Simulation summary

At the r2SCAN meta-GGA level, BiSc₂As [R3̄m] shows a nearest-neighbour Sc–As distance of 2.76 Å and a nearest-neighbour Sc–Bi distance of 2.98 Å.
At the r2SCAN meta-GGA level, SnZn₂ [Imm2] shows a Zn–Zn nearest-neighbor distance of 2.61 Å and a nearest-neighbour Zn–Sn distance of 2.71 Å.
At the r2SCAN meta-GGA level, GaRbH₂ [Pnma] shows a nearest-neighbour Ga–H distance of 1.65 Å and a nearest-neighbour Rb–H distance of 2.99 Å.
According to r²SCAN+rVV10, Fr2CuAsBr6 [Fm-3m] has a nearest-neighbour Cu–Br distance of 2.64 Å, a nearest-neighbour As–Br distance of 2.69 Å and a nearest-neighbour Fr–Br distance of 3.77 Å.